Computed values

When Co₃Zr₂Ge (space group P6₃/mmc) is calculated with r2SCAN meta-GGA, the density is 8.48 g/cm³.
We ran DFT-LDA on ZrW2SeS5 (space group Cm) and found that its density of states within about 0.2 eV of the Fermi level is 0.601 states/eV per atom.
When substitutional Co on the Sr site (Co_Sr) in Au₂SrO₄ (space group I4₁/a) is calculated with r²SCAN with HSE06 band edges, the unpaired electrons (charge +1) is 4 and the unpaired electrons (charge 0) is 3.
When RuNbK₂O₆ (space group Fm-3m) is calculated with WC, the theoretical band gap is 0.00 eV.
When Nb₂ScRb₃O₈ (space group P-3m1) is calculated with r2SCAN meta-GGA, the hole mass (in the ab plane) is 3.3 m_e and the hole mass (along c) is 3.1 m_e.
We ran r²SCAN+rVV10 with HSE06 band edges on substitutional S on the O site (S_O) in PbOHCl (space group C2/m) (in the growth that favours it most) and found that its formation energy with Fermi level at valence band top (charge +2) is 0.55 eV, its formation energy with Fermi level at valence band top (charge +1) is 0.93 eV, its formation energy with Fermi level at valence band top (charge 0) is 1.81 eV, its formation energy with Fermi level at valence band top (charge -1) is 5.81 eV and its formation energy with Fermi level at valence band top (charge -2) is 8.58 eV.
We ran r²SCAN with spin–orbit coupling on MgZnNI (space group Pnma) and found that its valence spin splitting is 0.00 meV, its valence spin splitting coefficient α is 0.00 eV Å, its conduction spin splitting is 0.00 meV and its conduction spin splitting coefficient α is 0.00 eV Å.
When Zn₃Pt₁₂Pd (space group P4/mmm) is calculated with r2SCAN meta-GGA, the nearest neighbours (Pt–Pt) is 2.74 Å, the nearest neighbours (Pt–Zn) is 2.74 Å and the nearest neighbours (Pd–Pt) is 2.76 Å.
When GaBaGeH (space group P3m1) (at 600 K) is calculated with r2SCAN meta-GGA, the lattice thermal conductivity (a) is 3.8 W/(m K), the lattice thermal conductivity (b) is 3.8 W/(m K) and the lattice thermal conductivity (c) is 2.6 W/(m K).
When Ag₃Sc₂Sb₃ (space group Imm2) is calculated with r²SCAN+rVV10, the volume is 22.9 Å³/atom.
We ran r²SCAN+rVV10 on ZrPuNa₂Te₄ (space group P2/m) and found that its nearest neighbours (Zr–Te) is 2.97 Å, its nearest neighbours (Pu–Te) is 3.11 Å and its nearest neighbours (Na–Te) is 3.12 Å.
When Cs₂W₃O₁₂Te (space group P6₃) is calculated with rVV10, the elastic constant C33 is 58.2 GPa, the elastic constant C44 is 21.9 GPa and the elastic constant C66 is 47.2 GPa.
We ran r2SCAN meta-GGA on ordered BaGa₂.₅Al₁.₅ (space group P-4m2) and found that its permittivity at 633 nm (ε1) is 3.2 and its permittivity at 633 nm (ε2) is 29.
We ran LDA (VWN) on CaScSb2 (space group I4/mmm) and found that its density of states within about 0.2 eV of the Fermi level is 0.786 states/eV per atom.
We ran r2SCAN meta-GGA on Sn₂BeMgP₂As₂ (space group P1) (+1% biaxial strain in the (001) plane) and found that its volume is 23.8 Å³/atom.
When the complex formed by substitutional Zn on the Ga site and substitutional C on the Ga site (Zn_Ga–C_Ga) in wurtzite GaN (space group P6₃mc) is calculated with r2SCAN meta-GGA, the lowest energy found relative to the nearest pair (charge 0, 4.5 Å apart) is 0.33 eV.
We ran r²SCAN+rVV10 on C₁₃H₁₈N₂OS (space group Cc) and found that its elastic constant (C44) is 5.7 GPa, its elastic constant (C55) is 4.6 GPa, its elastic constant (C66) is 2.7 GPa, its elastic constant (C15) is -1.3 GPa, its elastic constant (C25) is 2.0 GPa and its elastic constant (C35) is 3.6 GPa.
When full-Heusler TiFe₂Ge(110) surface (no spin) is calculated with r2SCAN meta-GGA, the work function is 4.40 eV.
We ran r²SCAN+rVV10 on AuCuCl₄ (space group C2/c) and found that its energy above hull is 37 meV/atom, its cohesive energy is 2.77 eV/atom, its density is 4.44 g/cm³ and its formation energy with spin-orbit coupling is -0.582 eV/atom.
We ran r²SCAN shifted to the HSE06 gap on Al₂Ag₂GeS₆ (space group C2/m) and found that its refractive index at 589 nm (along b) is 2.68, its refractive index at 589 nm (nearly perpendicular to the bc plane) is 2.69 and its refractive index at 589 nm (at 10° from c) is 2.74.
We ran r2SCAN meta-GGA on Ag₅PtPd₆ (space group Immm) and found that its nearest neighbours (Pd–Pt) is 2.77 Å, its nearest neighbours (Ag–Ag) is 2.80 Å and its nearest neighbours (Pd–Ag) is 2.80 Å.
We ran r2SCAN meta-GGA on CaGe (space group Cmcm) and found that its colour CIELAB (L*) is 72, its colour CIELAB (a*) is -2, its colour CIELAB (b*) is -5 and its colour CIELAB (C*) is 5.
We ran r²SCAN+rVV10 on AlMg₂BiTe₂ (space group P3m1) and found that its volume is 32.8 Å³/atom.
We ran PBEsol+DMFT at 600 K with a fixed double counting, paramagnetic on Ga₂FeMn (space group P4/mmm) and found that its paramagnet's gap by DMFT is 0.0 eV, its largest instantaneous local moment along one axis by DMFT is 3.17 μB and its paramagnet's largest lasting local moment along one axis by DMFT is 2.84 μB.